Calculated properties

We ran r²SCAN+rVV10 on orthorhombic Sr2Si (Pnma) and found that its volume of the unit cell (Z = 4) is 394.7 Å³ and its volume per atom is 32.89 Å³.

We ran PBEsol on tetragonal Li3Au4Zn (P4/mmm) and found that its cell volume is 116.6 Å³ and its number of formula units Z is 1.